{"formula": "Ni2Ge (dinickel germanide)", "sg": "Pnma", "xc": "DFT-r2SCAN", "formation energy [eV per atom]": -0.3, "experimental value": "formation enthalpy -26.3 kcal/mol (298 K)"}
{"formula": "Ca3GeAs", "sg": "Pm-3m", "xc": "DFT-PBE", "formation energy [eV per atom]": -0.5}
{"formula": "LaCuMgSeS2", "sg": "Cmcm", "xc": "r2SCAN+rVV10", "formation energy [eV per atom]": -1.6}
{"formula": "BaCuH3", "sg": "Pm-3m", "xc": "DFT-r2SCAN", "formation energy [eV per atom]": -0.4}
{"formula": "SmCd2 intermetallic", "sg": "Fd-3m", "xc": "DFT-PBE", "formation energy [eV per atom]": -0.3}
{"formula": "Ir3In8", "sg": "Pm-3m", "xc": "DFT-PBE", "formation energy [eV per atom]": -0.1}
{"formula": "NaSrBO3 (sodium strontium orthoborate)", "sg": "Pnma", "xc": "DFT-HSE06", "formation energy [eV per atom]": -2.6}
{"formula": "Fe4Mo3O13", "sg": "P1", "xc": "r2SCAN+U", "formation energy [eV per atom]": -1.7}